First-principles data

With r2SCAN meta-GGA, we obtain for half-Heusler ErPtSb (100) (top layer a half-occupied layer of Pt, then ErSb) (remark: 4f levels left out) a direction-averaged surface stress (tensile positive) of 0.3 N/m. Calculations on CaHgPb (0001) in P6$_{3}$/mmc, hexagonal (top layer a half-occupied layer of Ca, then HgPb) with r2SCAN meta-GGA yield a direction-averaged surface stress (tensile positive) of 0.6 N/m. With r2SCAN meta-GGA, we obtain for the (100) surface of Ni2HfGa in Fm-3m (ending in half a plane of Ni over HfGa) a direction-averaged surface stress (tensile positive) of 2.6 N/m. With r2SCAN meta-GGA, we obtain for Zr$_{3}$Ru$_{3}$Ge$_{2}$Si (10$\bar{1}$0) in P$\bar{6}$2m, hexagonal (top layer Zr, then Ge) a direction-averaged surface stress (tensile positive) of 4.1 N/m. With r2SCAN+U, we obtain for InGaVF$_{6}$ (11$\bar{2}$0) in P312, trigonal (top layer F, then F, F and InGaV) a direction-averaged surface stress (tensile positive) of 0.1 N/m. Calculations on Pd$_{3}$Pb$_{2}$Se$_{2}$ (10$\bar{1}$1) in R$\bar{3}$m, rhombohedral (top layer a half-occupied layer of PdPb, then Se) with r2SCAN meta-GGA yield a direction-averaged surface stress (tensile positive) of 0.9 N/m. Calculations on Sc$_{4}$PdAgZn$_{2}$ (11$\bar{2}$0) in R$\bar{3}$m, rhombohedral (top layer Sc$_{4}$PdAgZn$_{2}$, then Sc$_{4}$PdAgZn$_{2}$) with r2SCAN meta-GGA yield a direction-averaged surface stress (tensile positive) of 1.3 N/m.